DFT results

Task: estimate the DFT-PBEsol result for Mn2Fe3Al4 [P-3m1].
Answer: unit-cell volume 106.5 Å³ and number of atoms in the cell 9

Q: What does DFT-r2SCAN give for TiNa₂TeO₆ [R3]?
A: The unit cell volume (hexagonal axes, 30 atoms) is 370.8 Å³ and the volume per atom is 12.36 Å³.

Q: What does DFT-PBEsol give for Mo₃NbSc₂ [R-3m]?
A: The volume of the conventional unit cell (hexagonal axes, Z = 3) is 326.9 Å³ and the volume per atom is 18.16 Å³.

Task: estimate the MACE-MPA-0 (machine-learned potential) result for lanthanum oxytelluride [I4/mmm].
Answer: cell volume V 222.3 Å³ and number of atoms in the cell 10